r2SCAN+rVV10 predicts that thallium(I) molybdate (P212121) has a conventional cell volume of 530.3 Å³, a number of atoms in the cell of 28 and a volume per atom of 18.94 Å³.

HSE06 hybrid DFT gives Al4PAs2Sb (I-42m) a conventional cell volume of 379.5 Å³ and a number of atoms in the cell of 16.

DFT-LDA predicts that Ta2Si2CGe3 (Cmm2) has a conventional cell volume of 500.8 Å³ and a number of formula units Z of 4.

r2SCAN+rVV10 predicts that Sr2MgN2 (P21/m) has a conventional cell volume of 190.8 Å³ and a number of atoms in the cell of 10.

r2SCAN meta-GGA predicts that Na8TiAs4 (Fd-3m) has a conventional cell volume (Z = 8) of 2581 Å³.

r2SCAN meta-GGA gives Cu2InAuSn2 (P-4m2) a conventional cell volume of 120.4 Å³ and a number of formula units Z of 1.

GAM predicts that Zr2V3Cu (R-3m) has a conventional cell volume (hexagonal axes) of 298.8 Å³ and a number of atoms in the cell of 18.

PET-MAD-S 1.6 (machine-learned potential) gives Ta2W3 (Fmmm) a conventional cell volume (20 atoms) of 333.4 Å³ and a volume per atom of 16.67 Å³.